| formula | space group | method | result |
|---|---|---|---|
| Ta₉S | P4/mmm | r2SCAN+rVV10 | unit cell volume (Z = 4) 706.0 Å³; volume per atom 17.65 Å³ |
| LuPtGa5 | P4/mmm | DFT (r2SCAN) | unit cell volume (Z = 1) 125.0 Å³ |
| Tl₂SrBaI₆ | R3 | DFT-PBEsol | unit cell volume (hexagonal axes, 30 atoms) 1425 Å³ |
| RbCs₃F₄ | Cmmm | PET-MAD-S 1.6 (machine-learned potential) | unit cell volume 415.9 Å³; number of formula units Z 2 |